r2SCAN+rVV10 with HSE06 band edges run on 1T-hafnium(IV) sulfide (P-3m1), Cl_S, at the chemical potential limit most favorable to the defect (remark: further charges may be stable) finished: defect formation energy E^f for a mid-gap Fermi level = -0.47 eV
r2SCAN+rVV10 with HSE06 band edges run on cinnabar mercury(II) telluride, V_Te, at the chemical potential limit most favorable to the defect (remark: further charges may be stable) finished: defect formation energy E^f for a mid-gap Fermi level = 0.72 eV
r2SCAN+rVV10 with HSE06 band edges run on hafnium iodide (C2/c), V_I, Wyckoff position 8f (0.05, 0.37, 0.12), at the chemical potential limit most favorable to the defect finished: defect formation energy E^f for a mid-gap Fermi level = 0.78 eV
r2SCAN with HSE06 band edges run on Mg2ZnO3 (Cmc2_1), Al_Zn, at the chemical potential limit most favorable to the defect (remark: further charges may be stable) finished: defect formation energy E^f for a mid-gap Fermi level = -0.79 eV
r2SCAN with HSE06 band edges run on kyanite-type Al2GeO5 (P-1), interstitial Ge, in the growth that favours it most (remark: further charges may be stable) finished: defect formation energy E^f for a mid-gap Fermi level = 4.31 eV
r2SCAN+rVV10 with HSE06 band edges run on InGeTe3 (P-31m), Br_Te, at the chemical potential limit most favorable to the defect (remark: further charges may be stable) finished: defect formation energy E^f for a mid-gap Fermi level = 0.35 eV
r2SCAN+rVV10 with HSE06 band edges run on Ag2BeSnSe4 (I-4), Nd on Ag's site, site 2c at 0 0.5 0.25, in the growth that favours it most (remark: further charges may be stable) finished: defect formation energy E^f for a mid-gap Fermi level = 2.42 eV
r2SCAN with HSE06 band edges run on RuPS (P2_1/c), H_i, at the chemical potential limit most favorable to the defect finished: defect formation energy E^f for a mid-gap Fermi level = 1.54 eV
r2SCAN with HSE06 band edges run on YAl7N8 (Cm), Al_i, at the chemical potential limit most favorable to the defect finished: defect formation energy E^f for a mid-gap Fermi level = 3.27 eV
r2SCAN with HSE06 band edges run on Si2(CN2)N2 (Aea2), Ge on C's site, in equilibrium with the phases into which the crystal would decompose (remark: further charges may be stable) finished: defect formation energy E^f for a mid-gap Fermi level = 3.64 eV
r2SCAN with HSE06 band edges run on ordered Ge0.125Si0.875 (P-43m), C_Ge, at the chemical potential limit most favorable to the defect finished: defect formation energy E^f for a mid-gap Fermi level = 2.04 eV
r2SCAN with HSE06 band edges run on Cs5BiMo4O16 (C2/c), F_O, Wyckoff position 8f (0.2, 0.44, 0.49), at the chemical potential limit most favorable to the defect finished: defect formation energy E^f for a mid-gap Fermi level = 0.19 eV
r2SCAN+rVV10 with HSE06 band edges run on Sc2TeS2 (Immm), V_Sc, at the chemical potential limit most favorable to the defect (remark: further charges may be stable) finished: defect formation energy E^f for a mid-gap Fermi level = 2.20 eV
r2SCAN with HSE06 band edges run on Ge(SeO3)2 (P2_1/c), Ga_Ge, at the chemical potential limit most favorable to the defect finished: defect formation energy E^f for a mid-gap Fermi level = -0.14 eV
r2SCAN with HSE06 band edges run on HgBeS2 (Pna2_1), V_Be, at the chemical potential limit most favorable to the defect (remark: further charges may be stable) finished: defect formation energy E^f for a mid-gap Fermi level = 1.25 eV
r2SCAN with HSE06 band edges run on hexagonal InGaO3, In_Ga, at the chemical potential limit most favorable to the defect finished: defect formation energy E^f for a mid-gap Fermi level = 0.52 eV
r2SCAN+rVV10 with HSE06 band edges run on rock-salt lead monotelluride (Fm-3m), O_Te, at the chemical potential limit most favorable to the defect finished: defect formation energy E^f for a mid-gap Fermi level = 1.13 eV
r2SCAN with HSE06 band edges run on Sr2Sc2(B2O5)(BO3)2 (P-1), Eu on Sr's site, in the growth that favours it most finished: defect formation energy E^f for a mid-gap Fermi level = 0.01 eV
r2SCAN+rVV10 with HSE06 band edges run on wurtzite MgSe (P63mc), V on Mg's site, in the growth that favours it most finished: defect formation energy E^f for a mid-gap Fermi level = 1.18 eV
r2SCAN with HSE06 band edges run on Sc(TeO3)F (Pnna), Cl_O, 8e site, x = 0.05, y = 0.16, z = 0.35, in the growth limit that most favours the defect finished: defect formation energy E^f for a mid-gap Fermi level = 1.69 eV
r2SCAN+rVV10 with HSE06 band edges run on Ga3AlSb4 (P-43m), Ga on Al's site, in the growth that favours it most finished: defect formation energy E^f for a mid-gap Fermi level = -0.06 eV
r2SCAN with HSE06 band edges run on Al4GeO8 (C2/m), V_O, Wyckoff 4i, x = 0.36, y = 0, z = 0.54, growth conditions giving the defect its lowest formation energy (remark: further charges may be stable) finished: defect formation energy E^f for a mid-gap Fermi level = 2.59 eV
r2SCAN with HSE06 band edges run on kesterite CZGeS, Ge_Zn, at the chemical potential limit most favorable to the defect (remark: further charges may be stable) finished: defect formation energy E^f for a mid-gap Fermi level = 1.34 eV
r2SCAN with HSE06 band edges run on Mg2Si2As3P (C2), O_As, Wyckoff 2a (0, 0.7, 0), at the chemical potential limit that most favors the defect finished: defect formation energy E^f for a mid-gap Fermi level = 2.48 eV
r2SCAN+rVV10 with HSE06 band edges run on CaMg2Bi2 (P-3m1), Bi vacancy, in the growth that favours it most finished: defect formation energy E^f for a mid-gap Fermi level = 1.90 eV
r2SCAN+rVV10 with HSE06 band edges run on Sn3TeSe8 (R-3m), Sn_Te, at the chemical potential limit most favorable to the defect (remark: further charges may be stable; Its formation energy is below zero at every Fermi level, so either the crystal takes up this defect in bulk, or a competing phase that would limit it isn't listed) finished: defect formation energy E^f for a mid-gap Fermi level = -0.12 eV
r2SCAN with HSE06 band edges run on CsMgH3 (R-3m), Li_i, chemical potentials set by the host's decomposition products (remark: further charges may be stable) finished: defect formation energy E^f for a mid-gap Fermi level = 0.13 eV
r2SCAN+rVV10 with HSE06 band edges run on dialuminum triselenide (Cc), As_Se, Wyckoff 4a (0.16, 0.08, 0.38), at the chemical potential limit that most favors the defect finished: defect formation energy E^f for a mid-gap Fermi level = 0.65 eV
r2SCAN with HSE06 band edges run on chalcopyrite Ga0.5Al0.5As, Al_Ga, at the chemical potential limit most favorable to the defect finished: defect formation energy E^f for a mid-gap Fermi level = -0.01 eV
r2SCAN with HSE06 band edges run on Nb2Pd3Se8 (Pbam), Se_i, at the chemical potential limit most favorable to the defect (remark: further charges may be stable) finished: defect formation energy E^f for a mid-gap Fermi level = 1.07 eV
r2SCAN with HSE06 band edges run on BaSiN2 (Cmce), O_N, Wyckoff position 8f (0, 0.1, 0.42), at the chemical potential limit most favorable to the defect finished: defect formation energy E^f for a mid-gap Fermi level = 0.49 eV
r2SCAN with HSE06 band edges run on Ba3HfF10 (Cmcm), H_i, at the chemical potential limit most favorable to the defect finished: defect formation energy E^f for a mid-gap Fermi level = 0.77 eV